Simulation summary

compound, space group, method, result
Bi3 In1 La1 Mg1, #11, r2SCAN+rVV10, unit-cell volume (Z = 2) 371.8 Å³
SiH2Br2, C2/c, r2SCAN+D3(BJ), unit-cell volume (40 atoms) 890.0 Å³; volume per atom 22.25 Å³
tin(II) iodide, #156, LDA, cell volume (9 atoms) 339.0 Å³
C1 Hf1 N1 Ti1, #8, PBE, volume of the unit cell (Z = 4) 177.6 Å³